Potassium interstitial migration in bixbyite Y2O3 (singly positive) was studied in CCSD(T) embedded in RPA+ (remark: this method missed its lab check), where its migration barrier (in all three dimensions) equals 1.70 eV.
CaMnAu2 [Fm-3m] was studied in GGA-PBEsol, where its bulk modulus equals 84 GPa.
V6CrFe2 [P-3m1] was studied in r²SCAN, where its unscreened plasma energy of free electrons equals 3.98 eV, its least unscreened plasma energy over polarisations equals 3.85 eV, its lowest plasmon equals 10.82 eV, its plasmonic quality −ε1/ε2 at 633 nm equals 0.05, its sunlight absorbed by an opaque piece equals 36 % and its daylight through a 10 nm film equals 16 %.
Within r²SCAN+rVV10, ordered CuGaTe1.5S0.5 [C2] is found to have an energy above hull of 29 meV/atom, a cohesive energy of 3.50 eV/atom, a density of 5.76 g/cm³ and a formation energy with spin-orbit coupling of -0.383 eV/atom.
Sr2NiPdO5 [Cmc21] was studied in HSE, where its computed band gap equals 1.46 eV.
Ba4MnTaO8 [Cmmm] was studied in HSE, where its sizes of the largest moments within atomic spheres (Mn) equals 3.38 μB.
Within HSE, a calcium-on-indium antisite (Ca_In) in CaIn2S4 [Cccm] is found to have a transition level above valence band (+1/-1) of 0.75 eV and a transition level below conduction band (+1/-1) of 2.35 eV.
Within r²SCAN+U, a K2NiF4-type La2NiO4(103) slab (terminated by half a plane of O over O and La) is found to have a surface energy of 1.10 J/m2.
Cs16IF15 [Fm-3m] was studied in HSEsol, where its net magnetic moment equals 0.00 μB/atom.
Within r²SCAN+rVV10 with HSE06 band edges, the NaErS2(10-14)/NaYS2(10-14) heterojunction (remark: 4f levels left out) is found to have a valence offset (film less substrate) of 0.0564 eV and a conduction offset (film less substrate) of 0.0132 eV.
Within r²SCAN with HSE06 band edges, a titanium atom occupying a lanthanum lattice site (Ti_La) in LaHPo [P-6m2] is found to have a unpaired electrons (charge +1) of 0.00, a unpaired electrons (charge 0) of 1 and a unpaired electrons (charge -1) of 2.
Within r²SCAN+D3(BJ), HfTiS4 [P-3m1] (1 + 1 superlattice) is found to have a mean electron effective mass of 0.84 m_e.